1. a-La0.9Ba0.1O1.45/4H-SiC: r2SCAN with hybrid band edges (remark: a learned potential made the glass; this method failed a lab check: barrier for electrons) electron injection barrier 0.096 eV
2. ScNbAl2 [P4/mmm]: r²SCAN 400–700 nm absorption cross section per volume of a sphere in water in the small-particle limit 16 μm²/μm³, 700–1350 nm absorption cross section per volume of a sphere in water in the small-particle limit 6.7 μm²/μm³
3. 1T-zirconium(IV) selenide, Ta at the Zr position (TaZr): r2SCAN+rVV10 with HSE06 band edges (+/0) charge transition level above the VBM 0.71 eV, donor ionization energy (+/0) 0.25 eV
4. Cs2PbGeO4 [Pmmn]: r²SCAN mean Bader basin volume V_Bader of Cs 34.0 Å³, mean Bader basin volume V_Bader of Pb 26.3 Å³, mean Bader basin volume V_Bader of Ge 8.3 Å³, mean Bader basin volume V_Bader of O 17.2 Å³
5. WSe2(0001)/ScAlN2(010) [wurtzite (10-10)] interface, fit 2: r2SCAN+rVV10 work of separation per unit area 0.679 J/m², shortest distance across the interface 2.89 angstrom, interfacial dipole shift 0.483 eV
6. V3Fe [Pm-3n]: PET-OMat-S (machine-learned potential) isotropic shear modulus μ (Hill approximation) 89.61 GPa, isotropic Young's modulus in the Voigt–Reuss–Hill (VRH) scheme 236.3 GPa, elastic constant C11 389.2 GPa, elastic constant C12 130.6 GPa, elastic constant C44 69.84 GPa, Poisson's ratio (Hill) 0.318
7. non-crystalline ZrSiO4, vanadium at the Zr position: HSE (remark: this method missed its lab check; a learned potential made the glass; only 3 of 6 sites gave a value; often inside a band) trap level σ over sites (vertical transition -1 → -2, energies from E_v) 0.20 eV
8. Ag2GaAlO4 [P-3m1], Ag on Ga's site: r2SCAN with HSE06 band edges no. of unpaired e⁻ (charge +2) 0.00, no. of unpaired e⁻ (charge +1) 1, no. of unpaired e⁻ (charge 0) 2, no. of unpaired e⁻ (charge -1) 1
9. Ba2CaSi4B2O14 [I-42m]: r²SCAN absolute value of the nuclear quadrupole coupling constant of boron 0.323 MHz, highest nuclear quadrupole resonance frequency of boron 0.171 MHz
10. La7YO12 [Pm], P = 12 GPa: PBE0-1/3 strong-absorption onset (α = 10 μm⁻¹) 6.525 eV, optical reflectivity at a wavelength of 589 nm 11.63 %, refractive index at a wavelength of 589 nm 2.035, k at 589 nm 0.000, refractive index at a wavelength of 193 nm 2.504, k at 193 nm 0.115
11. InSe2 [C2/m], isolated sheet, 1-layer: rVV10 cleavage energy 0.40 J/m²
12. monoclinic triiron tetraselenide [C2/m]: r2SCAN+rVV10 rms displacement of Fe along the a axis at 298 K 0.125 angstrom, b-axis RMS displacement of Fe at 298 K 0.106 angstrom, u_rms of Fe along c at 298 K 0.115 angstrom, rms displacement of Se along the a axis at 298 K 0.100 angstrom, b-axis RMS displacement of Se at 298 K 0.092 angstrom, u_rms of Se along c at 298 K 0.096 angstrom
13. Ca2RhPd3Sb4 [P-4m2]: r²SCAN λ_dip (reflectance) 490 nm, reflectance at the dip 30 %
14. rock-salt SnS [Fm-3m]: r²SCAN α_s (opaque sample) 48 %, daylight transmittance of a 10 nm film 14 %, mean ε2 over 800–2500 nm (interband only, no Drude term) 15
15. VW3S3Se5 [P3m1]: rev-vdW-DF2 net magnetic moment μ 0.06 μB per atom
16. Zr2Rh5InB2 [P4/mbm]: r²SCAN Zr 4d partial density of states at the Fermi level per eV per Zr atom 0.70, Rh 4d partial density of states at the Fermi level per eV per Rh atom 0.39, In 5s partial density of states at the Fermi level per eV per In atom 0.031, In 5p partial density of states at the Fermi level per eV per In atom 0.13, B 2p partial density of states at the Fermi level per eV per B atom 0.13
17. Zr4FePt [I422]: r²SCAN interband ε_2 at 3 eV 14, interband ε_2 at 5 eV 10
18. Ag2NOF7 (0 0 1) [C2]: r2SCAN+rVV10 γ_surf 0.17 J/m²
19. C19H10O3 [P-1]: r2SCAN with spin–orbit coupling band gap E_g including spin-orbit coupling (r2SCAN) 1.96 eV
20. cubic BaSnO3 [Pm-3m], electrons: r2SCAN with spin–orbit coupling highest power factor normalised by the relaxation time at 300 K 1.8 ×10¹⁰ W/(m K² s), highest power factor normalised by the relaxation time at 600 K 5.0 ×10¹⁰ W/(m K² s), highest power factor normalised by the relaxation time at 900 K 9.1 ×10¹⁰ W/(m K² s)
21. Mo3VSeTe7 [P3m1]: DFT-LDA (remark: doubtful: the moment doesn't fit the electron count, so bands are partly filled on this k-mesh) maximum atom-resolved spin moment 1.153 μ_B
22. Pt6Si5(001)/Zr3GeO8(101) stack: r2SCAN+rVV10 with HSE06 band edges (remark: this method failed a lab check: a barrier's change between two metals on one substrate) electron Schottky barrier 1.55 eV, hole Schottky barrier 4.17 eV
23. RbHTeOF4 [C2/c]: r²SCAN electron occupation of the 5p subshell per tellurium atom 1.6, tellurium 5p band centre (filled states only, valence band top at zero) -4.29 eV, electron occupation of the 2p subshell per oxygen atom 5.0, oxygen 2p band centre (filled states only, valence band top at zero) -2.67 eV, electron occupation of the 2p subshell per fluorine atom 5.6, fluorine 2p band centre (filled states only, valence band top at zero) -2.90 eV
24. TiNbO4 [C2/m]: r2SCAN+U electron occupation of the 3d subshell per titanium atom 2.1, titanium 3d band centre (filled states only, valence band top at zero) -3.72 eV, electron occupation of the 4d subshell per niobium atom 2.5, niobium 4d band centre (filled states only, valence band top at zero) -6.39 eV, electron occupation of the 2p subshell per oxygen atom 4.9, oxygen 2p band centre (filled states only, valence band top at zero) -5.20 eV
25. PdAu3F9 [Cc]: r²SCAN formation energy per atom -1.07 eV per atom
26. Fm-3m Na2Te(110) on I4/mmm Ba2ZrS4(001): r2SCAN+rVV10 with HSE06 band edges band offset VBM(film) − VBM(substrate) 0.42 eV, band offset CBM(film) − CBM(substrate) 1.77 eV
27. La5Ni5Zn2 [C2/m]: r²SCAN mean Bader effective charge Q_B of La 1.19 e, mean Bader effective charge Q_B of Ni -1.02 e, mean Bader effective charge Q_B of Zn -0.44 e
28. KIn2NpCl6 [R3]: r2SCAN+rVV10 E_above_hull 80 meV per atom, E_coh per atom 3.71 eV per atom, density 3.77 g cm⁻³, formation energy per atom including spin-orbit coupling -1.786 eV per atom
29. Mg6Se5S [C2/m]: r²SCAN rms displacement of Mg along the a axis at 298 K 0.104 angstrom, b-axis RMS displacement of Mg at 298 K 0.104 angstrom, u_rms of Mg along c at 298 K 0.105 angstrom, rms displacement of Se along the a axis at 298 K 0.085 angstrom, b-axis RMS displacement of Se at 298 K 0.085 angstrom, u_rms of Se along c at 298 K 0.086 angstrom
30. Lu3Ga5O12 (LuGG) [Ia-3d], H interstitial (H(i)), at the chemical potential limit most favorable to the defect: r2SCAN with HSE06 band edges formation energy E_f of the defect with charge +1 for a Fermi level at the top of the valence band -1.90 eV, formation energy E_f of the defect with charge -1 for a Fermi level at the top of the valence band 6.71 eV
31. H-LaBO3 [P21/m], Cl on O's site, site 2e at 0.83 0.25 0.88: r2SCAN with HSE06 band edges (+/0) charge transition level above the VBM 4.39 eV, donor ionization energy (+/0) 1.86 eV, acceptor ionization energy (0/-) 4.56 eV, (0/-) charge transition level below the CBM 1.69 eV
32. Ti2MnFeIr2Al2 [P-4m2]: r²SCAN net magnetic moment μ 0.27 μB per atom